{"formula": "Li2GeO3", "sg": "Cmc21", "xc": "rigid-ion Morse (force field)", "volume of the unit cell [Å³]": 263.9, "number of formula units Z": 4}
{"formula": "copper vanadium oxide (Cu3VO4)", "sg": "I-42m", "xc": "r2SCAN meta-GGA", "unit cell volume (Z = 2) [Å³]": 183.5}
{"formula": "Mg5Ag2Zn5", "sg": "Pm", "xc": "PET-OMAD-S (machine-learned potential)", "unit cell volume [Å³]": 209.8, "number of formula units Z": 1, "volume per atom [Å³]": 17.48}
{"formula": "TaVGe", "sg": "P4/nmm", "xc": "GGA-PBEsol", "unit-cell volume (Z = 2) [Å³]": 89.45, "volume per atom [Å³]": 14.91}
{"formula": "Al2S2BrI", "sg": "Pmm2", "xc": "DFT-LDA", "unit cell volume (6 atoms) [Å³]": 139.5, "volume per atom [Å³]": 23.24}
{"formula": "calcium magnesium rubidium fluoride (CaMgRb2F6)", "sg": "Fm-3m", "xc": "LAK", "volume of the unit cell (40 atoms) [Å³]": 608.7}
{"formula": "B11 TiAg", "sg": "P4/nmm", "xc": "GGA-PBEsol", "conventional cell volume [Å³]": 66.44, "number of atoms in the cell": 4}
{"formula": "KYZrO4", "sg": "Pmc21", "xc": "r2SCAN meta-GGA", "volume of the conventional unit cell (28 atoms) [Å³]": 399.8}
{"formula": "Ca4Cu8SiGeAs6", "sg": "I-42m", "xc": "HSE03", "unit cell volume (40 atoms) [Å³]": 703.7}
{"formula": "Fe2GaO4", "sg": "Fd-3m", "xc": "GGA-PBEsol", "volume of the conventional unit cell (56 atoms) [Å³]": 582.9}
{"formula": "In2AlBN4", "sg": "Amm2", "xc": "TPSS", "unit cell volume [Å³]": 186.7, "number of formula units Z": 2, "volume per atom [Å³]": 11.67}
{"formula": "intermetallic Ti2Ni5Ir", "sg": "Pbam", "xc": "r2SCAN meta-GGA", "unit-cell volume (Z = 2) [Å³]": 191.0, "volume per atom [Å³]": 11.94}
{"formula": "In2Ga2P3Sb", "sg": "Cm", "xc": "r2SCAN meta-GGA", "conventional cell volume [Å³]": 401.2, "number of formula units Z": 2}
{"formula": "Zn4S3Se", "sg": "Amm2", "xc": "GGA-PBEsol", "unit cell volume [Å³]": 319.5, "number of atoms in the cell": 16}
{"formula": "intermetallic Ta3NbMo2", "sg": "P4/mmm", "xc": "GGA-PBEsol", "cell volume V [Å³]": 100.5, "number of atoms in the cell": 6}
{"formula": "Mg2Pd3Hg", "sg": "Cmmm", "xc": "r2SCAN meta-GGA", "unit cell volume (12 atoms) [Å³]": 195.1}
{"formula": "HfNbZnIn", "sg": "P4mm", "xc": "HSE06 hybrid DFT", "unit cell volume (4 atoms) [Å³]": 74.44}
{"formula": "Rb2TeSe2", "sg": "Cmc21", "xc": "r²SCAN+rVV10", "cell volume (20 atoms) [Å³]": 691.2, "volume per atom [Å³]": 34.56}
{"formula": "lutetium tantalum sulfide (LuTaS4)", "sg": "P2/c", "xc": "MACE-MPA-0 (machine-learned potential)", "volume of the conventional unit cell [Å³]": 255.4, "number of atoms in the cell": 12}
{"formula": "MgZnSi2As4", "sg": "Ama2", "xc": "SevenNet-0 (machine-learned potential)", "volume of the conventional unit cell (32 atoms) [Å³]": 758.1}
{"formula": "barium calcium zirconium oxide (BaCaZr2O6)", "sg": "I-42m", "xc": "GGA-PBE", "unit-cell volume (20 atoms) [Å³]": 284.4, "volume per atom [Å³]": 14.22}
{"formula": "hafnium nitride (Hf3N4)", "sg": "R-3", "xc": "GGA-PBE", "unit cell volume (hexagonal axes) [Å³]": 747.6, "number of atoms in the cell": 42, "volume per atom [Å³]": 17.80}
{"formula": "intermetallic TiCu7", "sg": "Fm-3m", "xc": "PET-OMat-S (machine-learned potential)", "unit cell volume [Å³]": 403.0, "number of atoms in the cell": 32, "volume per atom [Å³]": 12.59}
{"formula": "terbium hydride (TbH3)", "sg": "C2/m", "xc": "r2SCAN meta-GGA", "unit-cell volume [Å³]": 211.9, "number of atoms in the cell": 24}
{"formula": "magnesium osmium oxide (MgOsO3)", "sg": "R-3", "xc": "GGA-PBEsol", "remark": "doubtful", "conventional cell volume (hexagonal axes, Z = 6) [Å³]": 306.8, "volume per atom [Å³]": 10.23}
{"formula": "IrCoGeSi", "sg": "P21", "xc": "PET-OMat-S (machine-learned potential)", "volume of the conventional unit cell [Å³]": 106.7, "number of formula units Z": 2, "volume per atom [Å³]": 13.33}
{"formula": "Nd2CrN3S", "sg": "P4/nmm", "xc": "r2SCAN meta-GGA", "cell volume (14 atoms) [Å³]": 205.9}
{"formula": "indium aluminum phosphide (In2AlP3)", "sg": "P3m1", "xc": "GGA-PBEsol", "unit cell volume [Å³]": 142.0, "number of formula units Z": 1, "volume per atom [Å³]": 23.67}
{"formula": "HfTeS", "sg": "P-3m1", "xc": "rev-vdW-DF2", "conventional cell volume [Å³]": 156.7, "number of formula units Z": 2}
{"formula": "indium gallium aluminum selenide (InGa2AlSe6)", "sg": "R3", "xc": "GGA-PBE", "volume of the unit cell (hexagonal axes, 30 atoms) [Å³]": 693.4, "volume per atom [Å³]": 23.11}
{"formula": "nickel telluride (Ni2Te)", "sg": "Cmcm", "xc": "r²SCAN+rVV10", "volume of the unit cell (12 atoms) [Å³]": 208.9}
{"formula": "calcium sulfide (CaS2)", "sg": "C2/c", "xc": "HSE06 hybrid DFT", "unit cell volume (Z = 4) [Å³]": 269.0, "volume per atom [Å³]": 22.42}